Computed values

orthorhombic SrPtBi2 (Cmcm, No. 63)
functional: r²SCAN+rVV10
energy above hull: 65 meV/atom
cohesive energy: 3.91 eV/atom
states at Fermi level: 0.32 per eV per atom
unenhanced Sommerfeld coefficient: 3.04 mJ/(mol K²)
density: 9.93 g/cm³
formation energy with spin-orbit coupling: -0.566 eV/atom

orthorhombic FeNbTe5 (Cmcm, No. 63)
functional: r²SCAN+rVV10
energy above hull: 37 meV/atom
cohesive energy: 3.73 eV/atom
states at Fermi level: 0.30 per eV per atom
unenhanced Sommerfeld coefficient: 4.90 mJ/(mol K²)
density: 6.86 g/cm³
formation energy with spin-orbit coupling: -0.265 eV/atom

α-V4As3
functional: DFT-r2SCAN
energy above hull: 23 meV/atom
cohesive energy: 4.51 eV/atom
states at Fermi level: 0.51 per eV per atom
unenhanced Sommerfeld coefficient: 8.40 mJ/(mol K²)
density: 6.62 g/cm³

monoclinic Pd6BAs2 (P21/c, No. 14)
functional: DFT-r2SCAN
energy above hull: 87 meV/atom
cohesive energy: 4.32 eV/atom
states at Fermi level: 0.38 per eV per atom
unenhanced Sommerfeld coefficient: 8.10 mJ/(mol K²)
density: 9.86 g/cm³